DFT results

## Ta8W (space group I4/mmm)
r2SCAN results
formation energy per atom: 0.0 eV/atom

## AlTa3N4 (space group Pm-3m)
r2SCAN results
lattice-mismatch strain for the best symmetry-conserving match to a diamond(001) substrate: 15.6 %
MCIA on diamond(001) (strain ≤ 2%): 133 Å²
misfit strain ε on the diamond(001) substrate (optimal simple match with symmetry preserved): 15.6 %
lattice-mismatch strain for the best simple fit to a diamond(001) substrate: 15.6 %